Formula & Space group & System & Functional & Remark & Result \\
\hline
Cmcm TiSi2(010) on R-3c Ba3W2O9(01-12) & - & - & r2SCAN+rVV10 & - & shortest distance across 1.96 Å; interface dipole 0.94 eV \\
SrLa4Si3O13 & P63 & - & r2SCAN meta-GGA & - & energy of formation -3.56 eV per atom \\
Tl5BrF4 & C2/m & - & r2SCAN+rVV10 & - & mean electron mass 0.32 electron masses \\
MoPt2Ag & P4/mmm & - & r2SCAN meta-GGA & - & absorption of a small sphere in water (400 to 700 nm) 12 μm²/μm³; absorption of a small sphere in water (700 to 1350 nm) 3.5 μm²/μm³ \\
Fe6GaMg & P4/mmm & - & r2SCAN meta-GGA & - & elastic constant C13 139.4 GPa; elastic constant C33 164.1 GPa; elastic constant C44 120.4 GPa; largest spin moment on one atom 2.760 μB; Poisson's ratio (Hill average) 0.352 \\
CuPt4 & I4/m & - & r2SCAN meta-GGA & - & lowest optical phonon at the zone centre (negative if imaginary) 98.47 cm⁻¹ \\
AgCuAuI2Br2 & C2 & - & DFT (PBEsol) & - & density of states within about 0.4 eV of the Fermi level 0.737 states/eV per atom \\
WC(10-10) (P-6m2) grown on ZnGeAs2(100) (I-42d) & - & - & r2SCAN+rVV10 & this method failed a lab check: work of separation & work of separation 1.75 J/m² \\
Cs2BaCdBi2 & Pmc21 & - & r2SCAN+rVV10 & - & electrons per atom (filled shells, Bi 6s) 1.8; band centre from the valence band top (filled shells, Bi 6s) -9.87 eV; electrons per atom (filled shells, Bi 6p) 4.7; band centre from the valence band top (filled shells, Bi 6p) -1.11 eV \\
Y3Pd12Ag & P4/mmm & - & r2SCAN meta-GGA & - & plasma frequency 3.64 eV; rms Fermi velocity 3.55 ×10⁵ m/s; resistivity times mean free path 17.2 ×10⁻¹⁶ Ω m²; lowest plasma frequency 2.54 eV; highest plasma frequency 4.08 eV; resistivity times mean free path along best axis 14.5 ×10⁻¹⁶ Ω m² \\
Ba3Se2S & P-3m1 & conduction-band electrons & r2SCAN + SOC & - & Seebeck coefficient at 900 K (doping 1e+18 per cm³) -643 μV/K; Seebeck coefficient at 900 K (doping 1e+19 per cm³) -445 μV/K; Seebeck coefficient at 900 K (doping 1e+20 per cm³) -252 μV/K; Seebeck coefficient at 900 K (doping 1e+21 per cm³) -89 μV/K \\
Ba2ZnSb2 & Ibam & - & r2SCAN+rVV10 & - & highest mode slope 6.2 cm-1/GPa; highest mode Gruneisen parameter 1.34; least Gruneisen parameter of modes from 50 cm-1 0.1; bulk modulus 37 GPa \\
BaPtAl6 & P4/mmm & - & r2SCAN meta-GGA & - & bulk modulus 79 GPa \\
ordered HgSn0.5Ge0.5Sb2 & I-4 & - & HSE06 hybrid DFT & - & volume 33.1 Å³ per atom \\
Rb3MnH5 & I4/mcm & - & r2SCAN meta-GGA & - & rms displacement at 298 K (Rb, c) 0.168 Å; rms displacement at 298 K (Rb, perpendicular to c) 0.172 Å; rms displacement at 298 K (Mn, c) 0.130 Å; rms displacement at 298 K (Mn, perpendicular to c) 0.154 Å; rms displacement at 298 K (H, c) 0.240 Å; rms displacement at 298 K (H, perpendicular to c) 0.249 Å \\
ZnTe & F-43m & N–vacancy complex (NTe–VZn) & HSE06 hybrid DFT & N_Te–v_Zn can rearrange into a lower defect; shallow levels aren't counted & lowest stable charge -3 e \\
La3Pt2In3 & P-62m & - & r2SCAN meta-GGA & - & nearest neighbours (La–Pt) 3.07 Å; nearest neighbours (In–In) 3.11 Å \\
ZrTa3Re4 & P4/mmm & - & r2SCAN meta-GGA & - & volume 16.6 Å³ per atom \\
ordered MoSe0.5S1.5 & P-6m2 & (0001) slab, top layer S, then Mo, S, S, Mo, S and S, from the bulk band edges & r2SCAN+rVV10 & - & surface ionization energy 5.44 eV \\
Sr2CaAu4Zn3 & P-4m2 & - & r2SCAN meta-GGA & - & interband ε2 (0.5 eV) 103; interband ε2 (0.75 eV) 57; interband ε2 (1 eV) 33; interband ε2 (1.25 eV) 29; interband ε2 (1.5 eV) 20; interband ε2 (2 eV) 13 \\
1T-HfS2 & P-3m1 & start: r²SCAN, carriers: electrons & G0W0 from r2SCAN & - & electron mass by G0W0, in the lightest direction 0.47 mₑ; electron mass by G0W0, in the heaviest direction 2.78 mₑ; assured density-of-states mass of the electrons by G0W0 2.20 mₑ; complexity factor of the electrons by G0W0 6.2; assured complexity factor of the electrons by G0W0 6.2 \\
Sc2SnTe4 & C2/m & - & r2SCAN+rVV10 & - & energy of formation -1.07 eV per atom \\
MnTi2O2(PO4)2 & P21/c & - & r2SCAN+U & the magnetic order is undecided & net moment 0.33 μB per atom \\
Y2CoIr4Si3 & P-4m2 & - & r2SCAN meta-GGA & - & log moment slope with log volume 0.69; hydrostatic bulk modulus 191 GPa \\